- Bi$_{4}$Ba$_{8}$O$_{17}$ (Cm, monoclinic): DFT-r2SCAN depth of the electron polaron state below the conduction band minimum 1.06 eV, energy gain on self-trapping of an excess electron 0.48 eV, depth of the self-trapped electron level on Bi 1.06 eV